Calculated properties

Task: estimate the DFT-r2SCAN result for Co$_4$PtGa$_5$ in P4/mmm, No. 123.
Answer: unit cell volume (10 atoms) 123.0 Å³ and volume per atom 12.30 Å³

Task: estimate the DFT-r2SCAN result for Sr$_3$Hg$_2$Te$_2$ in R$\bar{3}$m, No. 166.
Answer: unit cell volume (hexagonal axes) 729.5 Å³, number of atoms in the cell 21 and volume per atom 34.74 Å³

Task: estimate the DFT-PBEsol result for Co$_2$PdPtNi$_8$ in C2/m, No. 12 (remark: doubtful: it relaxed to a cell whose proportions differ from the given one's by over 8%).
Answer: unit cell volume 269.6 Å³, number of atoms in the cell 24 and volume per atom 11.23 Å³

Task: estimate the DFT-r2SCAN result for CdSc2Se4 in Fd-3m.
Answer: unit cell volume (56 atoms) 1434 Å³ and volume per atom 25.60 Å³

Q: What does PET-OMAD-S (machine-learned potential) give for HgIn5 in P-6m2?
A: The unit cell volume is 151.7 Å³, the number of formula units Z is 1 and the volume per atom is 25.29 Å³.

Q: What does DFT-PBEsol give for Mg$_4$S$_2$SeTe in Amm2, No. 38?
A: The unit cell volume is 414.1 Å³, the number of formula units Z is 2 and the volume per atom is 25.88 Å³.

Task: estimate the rigid-ion Morse (force field) result for ordered Sr$_{0.5}$Ca$_{0.5}$TiO$_3$ in I$\bar{4}$2m, No. 121.
Answer: unit cell volume 234.1 Å³ and number of atoms in the cell 20

Q: What does DFT-r2SCAN give for L12 ScPt$_3$?
A: The unit cell volume is 63.28 Å³ and the number of atoms in the cell is 4.

Task: estimate the r2SCAN+U result for MnO (manganous oxide) in P6$_3$/m, No. 176.
Answer: unit cell volume (12 atoms) 192.2 Å³

Task: estimate the DFT-r2SCAN result for ScCu2Si2 in I4/mmm.
Answer: unit cell volume (Z = 2) 145.0 Å³

Task: estimate the DFT-HSE06 result for Co$_2$NiSi$_2$ in R3m, No. 160.
Answer: unit cell volume (hexagonal axes, Z = 3) 157.3 Å³

Task: estimate the DFT-HSE06 result for Y$_3$Ga$_2$SnGe in Cm, No. 8.
Answer: unit cell volume 327.7 Å³ and number of formula units Z 2

Task: estimate the DFT-r2SCAN result for Co$_2$Pd in I4/mmm, No. 139.
Answer: unit cell volume (Z = 2) 73.98 Å³ and volume per atom 12.33 Å³

Task: estimate the DFT-PBEsol result for ScAgNiSn in F$\bar{4}$3m, No. 216.
Answer: unit cell volume (Z = 4) 268.3 Å³

Task: estimate the r2SCAN+rVV10 result for Ir$_2$WTe$_6$ in P$\bar{3}$1m, No. 162.
Answer: unit cell volume (9 atoms) 230.9 Å³

Q: What does DFT-r2SCAN give for ZrCoGe in P$\bar{6}$2m, No. 189?
A: The unit cell volume (9 atoms) is 140.8 Å³ and the volume per atom is 15.65 Å³.